Computed values

crystal & symmetry & system & theory & remark & result \\
\hline
AlAs(110) on top of ZnSe(110) & - & - & r2SCAN+rVV10 & - & interface separation energy 1.53 J/m2; minimum atom–atom distance between film and substrate 2.40 Å; interfacial dipole energy 0.109 eV \\
TiNiRuRh & Pmmm & - & r2SCAN & - & Rh-site V$_{zz}$ -4.38 ×10²¹ V/m²; asymmetry parameter of the electric field gradient at Rh 0.37 \\
La$_2$CuFeO$_6$ & P2$_1$/c & - & r2SCAN+U & - & magnetic moment 0.3 μB/atom \\
Ba$_2$HfTe$_4$ & P2$_1$/m & - & r2SCAN + spin-orbit coupling & - & r2SCAN band gap with spin-orbit coupling 1.70 eV \\
YPdAu & I4mm & - & r2SCAN & - & closest Pd–Au contact distance 2.97 Å; closest Y–Au contact distance 2.97 Å \\
C$_4$H$_{14}$MoN$_2$S$_4$ & P$\bar{1}$ & - & r2SCAN+rVV10 & - & electron occupation of the 2p subshell per nitrogen atom 3.9; normalized first moment of the occupied N 2p projected density of states about the VBM -8.15 eV; electron occupation of the 1s subshell per hydrogen atom 0.6; normalized first moment of the occupied H 1s projected density of states about the VBM -6.43 eV; electron occupation of the 4d subshell per molybdenum atom 4.9; normalized first moment of the occupied Mo 4d projected density of states about the VBM -2.71 eV \\
AlPS$_4$ & I$\bar{4}$ & - & PBEsol & - & lowest ω$_{opt}$(Γ) (< 0 if imaginary) 101.0 cm^-1; ε$_∞$ (isotropic average) 5.495; long-wavelength refractive index n$_∞$ averaged over polarisation directions 2.344; double refraction (n$_e$ − n$_o$) 0.037 \\
Cs$_3$ErSc$_2$Te$_6$ & C2/m & - & r2SCAN+rVV10 & - & electron occupation of the 5p subshell per cesium atom 6.0; normalized first moment of the occupied Cs 5p projected density of states about the VBM -9.08 eV; electron occupation of the 5d subshell per erbium atom 1.9; electron occupation of the 3d subshell per scandium atom 1.6; electron occupation of the 5s subshell per tellurium atom 1.8; normalized first moment of the occupied Te 5s projected density of states about the VBM -10.43 eV \\
In4Sb2Se9 & P21/m & (101) surface & r2SCAN+rVV10 & - & surface EA (semi-local DFT) 3.95 eV; surface semilocal ionization energy 5.23 eV \\
ZrCo$_2$Pt & P4/mmm & - & r2SCAN & - & magnitude of e²qQ/h at the Co site 47.5 MHz; position of the highest-frequency peak in the cobalt NQR spectrum 10.1 MHz \\
InGaZnO$_4$ & P2/m & V$_{\mathrm{Ga}}$-W$_{\mathrm{In}}$ complex, ordered alloy & PBE0 & W_In–v_Ga(0) can rearrange into a lower defect; W_In–v_Ga can rearrange into a lower defect; W_In(+3) may not be converged; v_Ga can rearrange into a lower defect & E$_{bind}$ (positive = bound) for W$_{\mathrm{In}}^{•••}$ + V$_{\mathrm{Ga}}$′′′ ⇌ (W$_{\mathrm{In}}$–V$_{\mathrm{Ga}}$)$^{×}$ 3.11 eV \\
Ti$_3$SiC$_2$ MAX phase & - & - & MS2 & - & formation energy -0.9 eV atom⁻¹ \\
TiTaC2 & P4/mmm & - & r2SCAN & - & elastic compliance sum S$_{11}$ + S$_{12}$ at 0 K 1.39 1/TPa; s$_{13}$(0 K) -0.27 1/TPa; s$_{33}$(0 K) 1.64 1/TPa \\
Eu$_2$CN$_2$Cl$_2$ & C2/m & (1 0 0) slab, 4.7 Å slab & r2SCAN & - & surface formation energy 0.7 J/m2 \\
Sr$_2$ZnSn$_2$OS$_6$ & P$\bar{4}$2$_1$m & - & MS2 & - & V/N 25 Å³/atom \\
GaAlNAs & P2221 & - & PBEsol & - & Voigt–Reuss–Hill shear modulus 45.48 GPa; Hill-averaged Young's modulus 119.6 GPa; Poisson's ratio ν$_H$ in the Hill approximation 0.315; empirical Vickers hardness estimate 6.867 GPa; longitudinal acoustic velocity (polycrystalline average) 5.910 km s⁻¹; aggregate shear-wave velocity V$_S$ 3.072 km s⁻¹ \\